Calculated properties

Q: What does perturbation theory (r2SCAN+U) give for NiBi2O4 [P4/ncc] (temperature: 600, bands: hse06, carriers: holes, doping: 19)?
A: The electronic permittivity, as AMSET was given it is 6.2.

Task: estimate the perturbation theory (r2SCAN) result for PbCaSr [Pnma].
Answer: electronic permittivity, as AMSET was given it 14.6